Calculated properties

Fe3Ni4Ga [I4/mmm]
functional: r2SCAN with spin-orbit coupling, self-consistent
K (self-consistent r2SCAN+SOC): -0.84 MJ/m³
E_MCA per magnetic atom (self-consistent r2SCAN+SOC): -0.069 meV